V3Sn (Cmcm), spin-paired calculation | r2SCAN | density ρ 7.36 g/cm³ | atomization energy per atom 4.39 eV/atom | DOS at the Fermi level 0.81 per eV per atom
ScNbO4 (Cmmm) | r2SCAN | density ρ 4.71 g/cm³ | energy above the lowest-energy combination of other phases 58 meV per atom | atomization energy per atom 6.94 eV/atom
ZnSbO3F (P-1) | r2SCAN+rVV10 | density ρ 6.33 g/cm³ | energy above the lowest-energy combination of other phases 30 meV per atom | atomization energy per atom 4.20 eV/atom
CsNb3O6 (R-3) | r2SCAN | density ρ 4.90 g/cm³ | energy above the lowest-energy combination of other phases 62 meV per atom | atomization energy per atom 6.30 eV/atom
Mn3SbTe3 (P63/m) | r2SCAN+rVV10 | density ρ 5.91 g/cm³
Ga4GeSb2Te (Fmm2), Fmm2 order | r2SCAN | density ρ 5.410 g/cm³ | avg. NN distance r_NN 2.542 Å | lattice parameter a 8.587 Å | unit-cell parameter b 25.62 Å | lattice constant c 12.10 Å
non-crystalline Co11Mo55Ni17Ti17 | r2SCAN (remark: a learned potential made the glass; some cells are partly ordered) | density ρ 8.84 g/cm³
AlTi2O4 (I-4) | r2SCAN+U (remark: elastically unstable) | density ρ 4.20 g/cm³
Fe2Co3Al (P-3m1) | r2SCAN | density ρ 7.69 g/cm³ | energy above the lowest-energy combination of other phases -1 meV per atom | atomization energy per atom 4.85 eV/atom | DOS at the Fermi level 0.15 per eV per atom
Li5TaO5 (C2/m) | r2SCAN | density ρ 4.60 g/cm³ | energy above the lowest-energy combination of other phases 4 meV per atom | atomization energy per atom 5.24 eV/atom
Ge47Se30Te23 glass | r2SCAN+rVV10 (remark: a learned potential made the glass) | density ρ 5.108 g/cm³ | modulus of elasticity in tension 29.881 GPa | average coordination number Z 2.927 | average distance between bonded atoms 2.593 Å | per-atom formation energy -0.053 eV/atom
TaPtNi2Al4 (R3m) | r2SCAN | density ρ 8.711 g/cm³ | avg. NN distance r_NN 2.469 Å | lattice parameter a 4.122 Å | lattice constant c 23.36 Å | Ta-site bond length averaged over the 14 nearest neighbours 2.892 Å
LiFe2F7 (P21/c) | r2SCAN+U | density ρ 3.66 g/cm³ | energy above the lowest-energy combination of other phases 5 meV per atom
SrNiC (Cm) | r2SCAN | density ρ 5.02 g/cm³ | energy above the lowest-energy combination of other phases 111 meV per atom | atomization energy per atom 4.73 eV/atom | DOS at the Fermi level 0.26 per eV per atom
N34Ta66 glass | r2SCAN (remark: a learned potential made the glass; some cells are partly ordered) | density ρ 14.5 g/cm³
Hf0.72Si0.28OxNy glass (N/(N+O) = 0.11) | r2SCAN+rVV10 (remark: a learned potential made the glass) | density ρ 7.625 g/cm³ | modulus of elasticity in tension 140.364 GPa | cation coordination number (mean) 5.620 | average distance between bonded atoms 2.021 Å | per-atom formation energy -3.256 eV/atom